Simulation summary

crystal, symmetry, case, method, result
Ca4PbO5, I4, -, r2SCAN, calculated energy gap 2.83 eV
monoclinic In3AgAu2YCa2, Cm, "Hf(Ca), substituted fraction x = 1/6", r2SCAN, density of states N(E) averaged over approximately E_F ± 0.4 eV 0.431 states/eV per atom
monoclinic HfCuLiSe3, P2_1/m, -, HSE06, calculated energy gap 1.01 eV
tetragonal Ga2InP2As, I-4m2, under 1 GPa pressure, PET-MAD-S 1.6 (machine-learned potential), volume 22.6 Å3/atom